Simulation summary

As4 Ca1 La2 Pd4 (Pmmm, orthorhombic)
functional: r2SCAN
interband ε2 (0.5 eV): 13
interband ε2 (0.75 eV): 29
interband ε2 (1 eV): 23
interband ε2 (1.25 eV): 20
interband ε2 (1.5 eV): 19
interband ε2 (2 eV): 14

Al2 Ba2 Si2 Sr1 (Immm, orthorhombic)
functional: r2SCAN
interband ε2 (3 eV): 13
interband ε2 (5 eV): 6.4